Calculated properties

Q: What does HSE give for a europium substitutional on lithium (EuLi) in Li₂MgBr₄ (space group Cmmm) (remark: further charges may be stable)?
A: The (2+/+) double donor level above the valence band is 0.76 eV, the (2+/+) double donor level below the conduction band is 5.04 eV, the (+/−) transition level above the valence band is 5.27 eV and the (+/−) transition level below the conduction band is 0.54 eV.

Task: estimate the GFN1-xTB (tight binding) result for Pb₂SeTe (space group Pmm2) (+2.4% uniaxial strain along [010], other dimensions held).
Answer: lowest zone-centre optic mode frequency (negative when imaginary) -79.51 cm⁻¹

Task: estimate the HSE result for a (010) slab of rossite CaV₂O₆·4H₂O (H-terminated, with O (out of OH), H (out of OH), H and O beneath, from the bulk band edges).
Answer: CBM depth below vacuum 2.93 eV

Q: What does r²SCAN give for FeSbTe (space group P2₁/c)?
A: The magnetization M is 0.00 μB per atom.

Task: estimate the r²SCAN result for PdTeO₄ (space group P2₁/c).
Answer: Vzz at the Te nucleus -24.1 ×10²¹ V/m² and EFG asymmetry (Te) 0.14

Task: estimate the PET-OMat-S+D3(BJ) (machine-learned potential) result for CaS₂C₂O₆F₆ (space group R3̄).
Answer: volume 15.2 Å³/atom

Q: What does r2SCAN + SOC give for Na2Ca4ZrNbSi4O17F (space group P21)?
A: The spin-orbit-induced spin splitting in the valence band is 0.00 meV and the conduction band spin-splitting energy is 5 meV.

Q: What does r²SCAN give for Fe-57 Moessbauer spectrometry of ZrMnFeP₂ (space group I4̄m2)?
A: The Fe isomer shift δ (vs. α-Fe) is 0.18 mm/s, the Fe Mössbauer ΔEQ is 0.17 mm/s, the Vzz at the Fe nucleus is 1.03 ×10²¹ V/m² and the EFG asymmetry (Fe) is 0.00.